First-principles data

RuSb on 4H-SiC(0001)
functional: r²SCAN
areal energy density of the interface: 1.24 J/m^2